Calculated properties

Formula & Space group & Case & experiment & Theory & Remark & Result \\
\hline
discandium carbide (Sc2C) & P-3m1, #164 & lattice parameters set to Ta2C values & - & r2SCAN+rVV10 & - & mean density of states in a window of roughly ±0.2 eV centred on E_F 0.806 states/eV per atom; average band velocity magnitude at E_F 2.025 10⁵ m/s \\
niobium arsenide (NbAs) & P63/mmc, #194 & - & - & PBE & - & mean density of states in a window of roughly ±0.2 eV centred on E_F 0.518 states/eV per atom; average band velocity magnitude at E_F 2.501 10⁵ m/s \\
scandium monoselenide (ScSe) & Fm-3m, #225 & lattice parameters set to ScS values & - & r2SCAN & - & mean density of states in a window of roughly ±0.2 eV centred on E_F 0.482 states/eV per atom; average band velocity magnitude at E_F 7.832 10⁵ m/s; directionally averaged bare plasma frequency 6.759 eV; direction-averaged ρλ 8.850 10⁻¹⁶ Ω m² \\
TiMo & Cmme & - & - & TPSS & - & mean density of states in a window of roughly ±0.2 eV centred on E_F 1.419 states/eV per atom; average band velocity magnitude at E_F 2.877 10⁵ m/s \\
B2 ScPt & Pm-3m, #221 & - & - & PBEsol & - & mean density of states in a window of roughly ±0.2 eV centred on E_F 0.624 states/eV per atom; directionally averaged bare plasma frequency 7.318 eV; direction-averaged ρλ 7.192 10⁻¹⁶ Ω m² \\
Nb3Ir & Pm-3n & - & - & revPBE & - & mean density of states in a window of roughly ±0.2 eV centred on E_F 0.660 states/eV per atom \\
TaN & P-62m & - & - & LDA & - & mean density of states in a window of roughly ±0.2 eV centred on E_F 0.095 states/eV per atom \\
Ta2Si & I4/mcm & at 16 GPa & - & WC & - & mean density of states in a window of roughly ±0.2 eV centred on E_F 0.530 states/eV per atom \\
Pt & - & (111) film, about 12 Å thick, with Cu for the outermost Pt & - & PBEsol & - & mean density of states in a window of roughly ±0.2 eV centred on E_F 1.144 states/eV per atom \\
FeIrNi2 & Pmm2, #25 & under 6 GPa pressure & - & PBE & doubtful & mean density of states in a window of roughly ±0.2 eV centred on E_F 1.102 states/eV per atom \\
InGaP2 & R-3m, #166 & - & - & r2SCAN & - & mean density of states in a window of roughly ±0.2 eV centred on E_F 0.508 states/eV per atom; average band velocity magnitude at E_F 6.895 10⁵ m/s; directionally averaged bare plasma frequency 6.689 eV; intraband plasma energy for polarisation parallel to the basal plane 6.669 eV; c-axis unscreened plasma energy 6.728 eV; direction-averaged ρλ 9.415 10⁻¹⁶ Ω m² \\
Ta2VN3 & P-6m2 & on the lattice of Ta2NbN3 & - & r2SCAN & - & mean density of states in a window of roughly ±0.2 eV centred on E_F 0.059 states/eV per atom \\
YGa2 & P6/mmm, #191 & - & - & r2SCAN & - & mean density of states in a window of roughly ±0.2 eV centred on E_F 0.360 states/eV per atom; average band velocity magnitude at E_F 6.896 10⁵ m/s \\
WMo & Ama2, #40 & uniaxially strained by +2.4% along [010] & - & PW91 & - & mean density of states in a window of roughly ±0.2 eV centred on E_F 0.453 states/eV per atom \\
FePtPdNi & Pmmm, #47 & +1.5% biaxial strain parallel to (010) & - & PBEsol & - & mean density of states in a window of roughly ±0.2 eV centred on E_F 0.908 states/eV per atom; average band velocity magnitude at E_F 3.165 10⁵ m/s; spin polarization ratio near the Fermi energy -56.30 %; maximum local spin moment 3.131 Bohr magnetons; energy difference ΔE with respect to the unstrained lattice 4.770 meV atom⁻¹; mean in-plane stress (negative in compression) 3.822 GPa \\
TaTiMo2 & Cmm2, #35 & - & - & revPBE & - & mean density of states in a window of roughly ±0.2 eV centred on E_F 1.091 states/eV per atom; average band velocity magnitude at E_F 3.770 10⁵ m/s \\
Hf2Pd & I4/mmm & -1% biaxial strain in the (001) plane & - & PBE & - & mean density of states in a window of roughly ±0.2 eV centred on E_F 0.660 states/eV per atom; average band velocity magnitude at E_F 4.432 10⁵ m/s; energy difference ΔE with respect to the unstrained lattice 2.382 meV atom⁻¹; mean in-plane stress (negative in compression) -1.499 GPa \\
zinc selenide (ZnSe) & P63/mmc, #194 & - & - & rSCAN & doubtful & mean density of states in a window of roughly ±0.2 eV centred on E_F 0.033 states/eV per atom \\
W3Ru & Pm-3m, #221 & lattice parameters set to W3Ni values & - & revPBE & - & mean density of states in a window of roughly ±0.2 eV centred on E_F 0.945 states/eV per atom; average band velocity magnitude at E_F 5.947 10⁵ m/s \\
rock-salt zirconium carbide & - & uniaxially strained by +1.5% along [110] & - & PBEsol & - & mean density of states in a window of roughly ±0.2 eV centred on E_F 0.154 states/eV per atom; average band velocity magnitude at E_F 5.429 10⁵ m/s; directionally averaged bare plasma frequency 3.180 eV; direction-averaged ρλ 31.24 10⁻¹⁶ Ω m²; energy difference ΔE with respect to the unstrained lattice 3.533 meV atom⁻¹; uniaxial stress σ (positive in tension) 5.852 GPa \\
tetragonal yttrium dicarbide & - & -3% uniaxial deformation along [001], cell otherwise fixed & - & PW91 & - & mean density of states in a window of roughly ±0.2 eV centred on E_F 0.244 states/eV per atom; average band velocity magnitude at E_F 9.686 10⁵ m/s; energy difference ΔE with respect to the unstrained lattice 20.79 meV atom⁻¹; uniaxial stress σ (positive in tension) -16.91 GPa \\
ThCr2Si2-type YIr2Si2 & - & - & - & PBEsol & - & mean density of states in a window of roughly ±0.2 eV centred on E_F 0.341 states/eV per atom; directionally averaged bare plasma frequency 4.435 eV; intraband plasma energy for polarisation parallel to the basal plane 3.821 eV; c-axis unscreened plasma energy 5.459 eV; direction-averaged ρλ 16.09 10⁻¹⁶ Ω m²; basal-plane ρλ 20.43 10⁻¹⁶ Ω m² \\
cubic Laves phase LaRh2 & - & - & - & PBEsol & - & mean density of states in a window of roughly ±0.2 eV centred on E_F 0.485 states/eV per atom; directionally averaged bare plasma frequency 3.607 eV; direction-averaged ρλ 17.64 10⁻¹⁶ Ω m² \\
FeCoB2 & Pmn21, #31 & +1.5% biaxial strain parallel to (010) & - & LAK & - & mean density of states in a window of roughly ±0.2 eV centred on E_F 0.548 states/eV per atom; spin polarization ratio near the Fermi energy -36.82 %; maximum local spin moment 2.275 Bohr magnetons \\
TaWNb2 & Fm-3m, #225 & lattice parameters set to TaWMo2 values & - & PBE & - & mean density of states in a window of roughly ±0.2 eV centred on E_F 0.907 states/eV per atom; average band velocity magnitude at E_F 6.937 10⁵ m/s \\
sodium (Na) & Im-3m, #229 & strained +2.25% in shear between [110] and [001] & unstrained Na (bcc, Im-3m): plasma energy = 5.71 eV (optical) & PBEsol & - & mean density of states in a window of roughly ±0.2 eV centred on E_F 0.459 states/eV per atom; average band velocity magnitude at E_F 10.70 10⁵ m/s; directionally averaged bare plasma frequency 6.039 eV; direction-averaged ρλ 13.93 10⁻¹⁶ Ω m²; energy difference ΔE with respect to the unstrained lattice 0.144 meV atom⁻¹; σ_shear 0.089 GPa \\
mercury (Hg) & - & (001) slab, thickness ~8 Å, In replacing the outermost Hg atoms & - & WC & doubtful & mean density of states in a window of roughly ±0.2 eV centred on E_F 0.550 states/eV per atom \\
NaAu & Fd-3m & on the lattice of NaIn & - & PBEsol & - & mean density of states in a window of roughly ±0.2 eV centred on E_F 0.351 states/eV per atom; average band velocity magnitude at E_F 6.464 10⁵ m/s; directionally averaged bare plasma frequency 4.413 eV; direction-averaged ρλ 19.27 10⁻¹⁶ Ω m² \\
TaC2 & P6/mmm, #191 & - & - & SCAN & - & mean density of states in a window of roughly ±0.2 eV centred on E_F 0.428 states/eV per atom; average band velocity magnitude at E_F 7.945 10⁵ m/s \\
SrIr2 & Fd-3m & - & - & PBE & - & mean density of states in a window of roughly ±0.2 eV centred on E_F 1.050 states/eV per atom \\
ReSTe & R3m, #160 & - & - & LDA & - & mean density of states in a window of roughly ±0.2 eV centred on E_F 0.736 states/eV per atom; average band velocity magnitude at E_F 3.285 10⁵ m/s \\
YCo2Pb2 & I4/mmm, #139 & - & - & RPBE & - & mean density of states in a window of roughly ±0.2 eV centred on E_F 0.850 states/eV per atom; spin polarization ratio near the Fermi energy -0.87 %; maximum local spin moment 0.739 Bohr magnetons \\